Simulation summary

r²SCAN run on Sr2BiI [R-3m] finished: hole mass (harmonic mean over directions) = 0.456 m_e, shear modulus (Hill average) = 13.65 GPa, Young's modulus (Hill average) = 34.09 GPa, elastic constant C11 = 45.53 GPa, elastic constant C12 = 14.54 GPa
PET-MAD-S 1.6 (machine-learned potential) run on Ti2CN4 [P-3m1] finished: elastic constant C44 = 20.39 GPa, Poisson's ratio (Hill average) = 0.426, longitudinal speed of sound in a polycrystal = 7.684 km/s, transverse speed of sound in a polycrystal = 2.755 km/s, elastic Debye temperature = 425.1 K
r²SCAN+rVV10 run on ordered CaBr0.5Cl1.5 [C2/m] finished: hole mass (at 5° from c) = 1.5 m_e, hole mass (at 5° from the normal to the bc plane) = 3.3 m_e, hole mass (along b) = 3.7 m_e
r²SCAN+rVV10 run on Rb4Fe2S5 [P-1], (001) face, outermost layer S, subsurface Rb finished: surface energy = 0.4 J/m²
r²SCAN+rVV10 run on TcIBr3 [Cc] finished: field gradient Vzz (Tc) = 2.37 ×10²¹ V/m², field gradient's asymmetry (Tc) = 0.45, quadrupole coupling size (Tc) = 7.41 MHz, highest NQR line (Tc) = 1.21 MHz, field gradient Vzz (I) = 49.4 ×10²¹ V/m², field gradient's asymmetry (I) = 0.29
r²SCAN run on Nd4B4O11F2 [C2/c] finished: energy of formation = -3.4 eV per atom
r²SCAN+rVV10 run on Ba3Bi6GeSe13 [P21/m] finished: volume = 29 Å³ per atom
PET-OMat-S (machine-learned potential) run on Ge4As7N [R3] finished: volume = 20 Å³ per atom
r²SCAN run on Sr2Ni3N2 [Cmce] finished: field gradient Vzz (Sr) = -7.72 ×10²¹ V/m², field gradient's asymmetry (Sr) = 0.86, quadrupole coupling size (Sr) = 57.0 MHz, highest NQR line (Sr) = 8.90 MHz, field gradient Vzz (N) = 2.03 ×10²¹ V/m², field gradient's asymmetry (N) = 0.78
r²SCAN+rVV10 run on BiSbSeTe2 [P2/m], [010] axis strained uniaxially by +1.5% finished: theoretical band gap = 0.3 eV
HISS+SOC run on BeTe [P42/mnm], [110] axis strained uniaxially by +1% finished: theoretical smallest direct gap = 2.902 eV [observed: unstrained BeTe (F-43m): smallest direct gap 4.2 eV]
r²SCAN+rVV10 run on Pm-3m BaNbO3(110)/P6/mmm NdGa2(10-11) finished: work of separation = 1.56 J/m², shortest distance across = 2.28 Å, contact potential = -0.960 eV
r²SCAN+DMFT at 600 K with a fixed double counting run on Co7Pt [Fm-3m], double counting: fixed, bands: r2scan, kelvin: 600 finished: magnetic ions' share of the states at the poorer edge of the gap by DMFT, taken as 0 if there is no gap or a wide band sets it = 0.00 %
r²SCAN run on Ti3Pd6Sn [P-1] finished: nearest neighbours (Ti–Pd) = 2.66 Å, nearest neighbours (Pd–Sn) = 2.70 Å
r²SCAN+rVV10 run on Fm-3m LaS(100) on Fm-3m LaSe(100) finished: work of separation = 1.64 J/m², shortest distance across = 2.91 Å, contact potential = -0.334 eV
r²SCAN with spin–orbit coupling run on YFe4Al [F-43m] finished: orbital moments (spins along a, Y) = -0.004 μB, orbital moments (spins along a, Fe) = 0.040 μB
r²SCAN run on Y2Cu3Al5 [Ibam] finished: electrons per atom (filled shells, Y 4d) = 2.2, band centre from the Fermi level (filled shells, Y 4d) = -2.07 eV, electrons per atom (filled shells, Cu 3d) = 9.7, band centre from the Fermi level (filled shells, Cu 3d) = -3.66 eV, electrons per atom (filled shells, Al 3p) = 2.4, band centre from the Fermi level (filled shells, Al 3p) = -2.97 eV
r²SCAN run on Fe5Ga [Cmmm], (001) biaxial strain, ε = +0.8% (remark: without LO-TO splitting) finished: top optical phonon = 299 cm⁻¹
r²SCAN run on Rb2K3IO6 [C2/m] finished: electrons per atom (filled shells, Rb 4p) = 5.9, band centre from the valence band top (filled shells, Rb 4p) = -10.23 eV, electrons per atom (filled shells, K 3p) = 6.0, band centre from the valence band top (filled shells, K 3p) = -12.32 eV, electrons per atom (filled shells, I 5p) = 1.5, band centre from the valence band top (filled shells, I 5p) = -5.31 eV
r²SCAN run on BiSbTeO6 [P-31c] finished: quadrupole coupling size (O) = 5.65 MHz, highest NQR line (O) = 1.63 MHz
r²SCAN run on CoNiRh4Ga2 [P4/mmm] finished: site moments (Co) = 2.08 μB, site moments (Ni) = 1.17 μB, site moments (Rh) = 0.52 μB
r²SCAN run on SrPdAl4 [Cmcm] finished: resistivity times mean free path along worst axis = 30.1 ×10⁻¹⁶ Ω m²
r²SCAN run on Au2InBi2 [P63/mmc] finished: lattice constant a = 4.746 Å, lattice constant c = 13.49 Å, density = 11.70 g/cm³, mean distance to the nearest neighbour = 2.870 Å, shortest distance from In to its first shell of neighbours = 3.063 Å, longest distance from In to its first shell of neighbours = 3.063 Å
r²SCAN run on ordered Hf0.5Ti1.5Al [P-3m1] finished: field gradient Vzz (Hf) = -3.25 ×10²¹ V/m², field gradient's asymmetry (Hf) = 0.00, quadrupole coupling size (Hf) = 265 MHz, highest NQR line (Hf) = 56.7 MHz, field gradient Vzz (Al) = 1.00 ×10²¹ V/m², field gradient's asymmetry (Al) = 0.00
r²SCAN run on BaNi2AsP [I4mm] finished: reflectance (450 nm) = 31 %, reflectance (550 nm) = 32 %, reflectance (633 nm) = 38 %, reflectance (650 nm) = 39 %
r²SCAN run on La6Al2Ge [P-62m] finished: shear modulus = 16.3 GPa, Young's modulus = 43.1 GPa, Poisson ratio = 0.33, density = 5.58 g/cm³, hydrostatic bulk modulus = 41.3 GPa, universal anisotropy index = 0.08
r²SCAN+rVV10 run on amorphous Ge23Se77 (remark: a learned potential made the glass) finished: harmonic heat capacity (100 K) = 0.218 J/(g K), harmonic heat capacity (150 K) = 0.262 J/(g K), harmonic heat capacity (200 K) = 0.284 J/(g K), harmonic heat capacity (250 K) = 0.296 J/(g K), harmonic heat capacity (300 K) = 0.304 J/(g K), harmonic heat capacity (400 K) = 0.311 J/(g K)
r²SCAN run on scheelite-type AgTcO4 [I41/a], (101) surface, ending in Ag over O finished: outer atoms move out from slab middle (Ag) = -0.34 Å
r²SCAN run on Sr3P14 [P21/c] finished: rms displacement at 298 K (Sr, a) = 0.150 Å, rms displacement at 298 K (Sr, b) = 0.140 Å, rms displacement at 298 K (Sr, c) = 0.126 Å, rms displacement at 298 K (P, a) = 0.123 Å, rms displacement at 298 K (P, b) = 0.123 Å, rms displacement at 298 K (P, c) = 0.132 Å
PBEsol run on CsKMg2SbAs [Imm2] (remark: doubtful) finished: static permittivity = 13
r²SCAN run on MnGaSn [I4/mmm], (110) face, outermost layer a half layer of Mn, subsurface GaSn finished: tensile surface stress averaged over directions = 0.1 N/m
r²SCAN run on La2Pt6ZnB [R-3m] finished: volume = 18 Å³ per atom